Fm-3m Al (111)/Pca2_1 HfO2 (210) interface / r2SCAN+rVV10 (remark: this method failed a lab check: work of separation) / work of separation 1.21 J/m²
I4_1/amd NbBO4 (110)/P4_12_12 TeO2 (100) interface / r2SCAN+rVV10 / work of separation 0.146 J/m² / shortest nearest-neighbor distance across the interface 2.01 Å / interfacial dipole 1.07 eV
P2_1/m MoTe2 (001)/P6_3mc CdS (10-10) interface / r2SCAN+rVV10 (remark: this method failed a lab check: work of separation) / work of separation 0.28 J/m²
Fd-3m C (100)/Pca2_1 ZrO2 (100) interface / r2SCAN+rVV10 / work of separation 2.82 J/m² / shortest nearest-neighbor distance across the interface 1.43 Å / interfacial dipole 1.55 eV
P42/n Hf3Ge(100) on I41/a CaWO4(001) / r2SCAN+rVV10 (remark: this method failed a lab check: work of separation) / work of separation 2.21 J/m²
P4_2/mnm RuO2 (100)/R3m MoS2 (0001) interface / r2SCAN+rVV10 (remark: this method failed a lab check: work of separation) / work of separation 0.304 J/m²
R-3m KPrS2 (10-14)/P4/nmm Bi2OS2 (001) interface / r2SCAN+rVV10 / work of separation 0.432 J/m² / shortest nearest-neighbor distance across the interface 3.20 Å / interfacial dipole -0.199 eV
Cd(0001) on MoB(110) (α-MoB structure) / r2SCAN+rVV10 / work of separation 1.96 J/m² / Wad (capped at 2γ_metal) 0.92 J/m² / wetting angle 0 ° / metal–substrate distance 2.02 Å
Fm-3m BaF2 (111)/Fm-3m KCl (100) interface / r2SCAN+rVV10 / work of separation 0.253 J/m² / shortest nearest-neighbor distance across the interface 2.69 Å / interfacial dipole 0.0319 eV
Fm-3m CdO(100) on P4mm BaTiO3(110) / r2SCAN+rVV10 / work of separation 1.13 J/m² / shortest nearest-neighbor distance across the interface 1.84 Å / interfacial dipole -1.08 eV
P21/m Nb2Se3(10-1) on Aea2 Si2CN4(100) / r2SCAN+rVV10 (remark: this method failed a lab check: work of separation) / work of separation 0.54 J/m²
P6_3/mmc InSe (0001)/Cmcm Ta3N5 (001) interface / r2SCAN+rVV10 / work of separation 0.446 J/m² / shortest nearest-neighbor distance across the interface 2.95 Å / interfacial dipole -0.425 eV
C2/m CoGe(100) on P212121 ZnO2H2(001) / r2SCAN+rVV10 (remark: this method failed a lab check: work of separation) / work of separation 1.19 J/m²
I4_1/a NbO2 (101)/P-3m1 ZrSe2 (0001) interface / r2SCAN+rVV10 / work of separation 0.67 J/m² / shortest nearest-neighbor distance across the interface 2.62 Å / interfacial dipole -1.55 eV
P2/c ScTaO4 (110)/P4_2/mnm GeO2 (100) interface / r2SCAN+rVV10 / work of separation 1.20 J/m² / shortest nearest-neighbor distance across the interface 1.89 Å / interfacial dipole -1.83 eV
I4/mmm CaO2(001) on P21/m TiS3(001) / r2SCAN+rVV10 / work of separation 0.40 J/m² / shortest nearest-neighbor distance across the interface 3.00 Å / interfacial dipole 0.11 eV
Fm-3m NbN (100)/R-3c CaCO3 (21-34) interface / r2SCAN+rVV10 (remark: this method failed a lab check: work of separation) / work of separation 1.09 J/m²
Pb (111)/graphite-type C (0001) interface / r2SCAN+rVV10 (remark: this method failed its lab check) / work of separation 0.41 J/m² / Wad (capped at 2γ_metal) 0.41 J/m² / wetting angle 96 ° [experimental value: Pb on C (graphite): work of adhesion 0.075 J/m² (liquid metal, contact angle)]
R-3m NaYS2(10-14) on Cmme Pb2OClF(010) / r2SCAN+rVV10 / work of separation 0.428 J/m² / shortest nearest-neighbor distance across the interface 2.67 Å / interfacial dipole -0.297 eV
P4_2/nmc HfO2 (001)/Cmcm Sr3Sn2O7 (100) interface / r2SCAN+rVV10 / work of separation 1.12 J/m² / shortest nearest-neighbor distance across the interface 2.02 Å / interfacial dipole 2.80 eV
Fm-3m VN (100)/Pnma LaLuO3 (100) interface / r2SCAN+rVV10 (remark: this method failed a lab check: work of separation) / work of separation 1.26 J/m²